| Formula | Space group | Case | Theory | Remark | Result |
|---|---|---|---|---|---|
| cesium magnesium hydride Cs<sub>2</sub>MgH<sub>4</sub> | I4/mmm, no. 139 | electrons as charge carriers | r2SCAN + SOC | - | peak thermoelectric power factor per relaxation time at 300 K 16 ×10¹⁰ W/(m K² s); peak thermoelectric power factor per relaxation time at 600 K 50 ×10¹⁰ W/(m K² s); peak thermoelectric power factor per relaxation time at 900 K 81 ×10¹⁰ W/(m K² s) |
| a-(SiO<sub>2</sub>)<sub>0.59</sub>(CaO)<sub>0.254</sub>(B<sub>2</sub>O<sub>3</sub>)<sub>0.081</sub>(Al<sub>2</sub>O<sub>3</sub>)<sub>0.075</sub> | - | - | r2SCAN+rVV10 | a learned potential made the glass | Cahill minimum lattice thermal conductivity at 300 K 1.0 W m-1 K-1; Cahill-Pohl minimum thermal conductivity at high temperature 1.2 W m-1 K-1; longitudinal sound velocity 5.56 km/s; transverse speed of sound 3.23 km/s |
| strontium niobium nitride Sr<sub>2</sub>NbN<sub>3</sub> | C2/c, no. 15 | - | r2SCAN meta-GGA | - | average Sr Bader charge 1.49 e; average Nb Bader charge 2.18 e; average N Bader charge -1.72 e |
| Y-Ag-Bi compound Y<sub>2</sub>AgBi<sub>4</sub> | P-4m2, no. 115 | - | r2SCAN+rVV10 | - | electric field gradient V<sub>zz</sub> at Y 0.66 ×10²¹ V/m²; asymmetry parameter η of the Y EFG tensor 0.14; electric field gradient V<sub>zz</sub> at Ag 1.72 ×10²¹ V/m²; asymmetry parameter η of the Ag EFG tensor 0.00 |
| Sr-Y-Au-Ga compound Sr<sub>2</sub>YAu<sub>4</sub>Ga<sub>3</sub> | P-4m2, no. 115 | - | r2SCAN meta-GGA | metallic, and in good metals electrons carry most of the heat | B/G ratio 3.27; longitudinal wave velocity 3.32 km/s; transverse sound velocity 1.55 km/s; average acoustic velocity 1.74 km/s; Debye temperature θ<sub>D</sub> 182 K; minimum lattice thermal conductivity 0.44 W m-1 K-1 |
| Fr<sub>4</sub>ClBr<sub>3</sub> | Pm-3m, no. 221 | - | optB88-vdW | - | average electron effective mass 0.33 m₀ |
| chromium molybdenum oxide CrMoO<sub>3</sub> | R-3, no. 148 | at T = 600 K | r2SCAN+U | - | lattice thermal conductivity (κ<sub>l</sub>) along [100] 14 W m-1 K-1; κ<sub>ph</sub> ∥ b 14 W m-1 K-1; LTC along the c-axis 17 W m-1 K-1 |
| Rb<sub>2</sub>SiH<sub>6</sub> | Fm-3m, no. 225 | - | AM05 | - | hole effective mass m<sub>h</sub>* harmonically averaged over directions 1.299 m₀; shear modulus (VRH average) 10.33 GPa; Hill Young's modulus E<sub>H</sub> 25.71 GPa; C<sub>11</sub> 30.83 GPa; C<sub>12</sub> 9.75 GPa |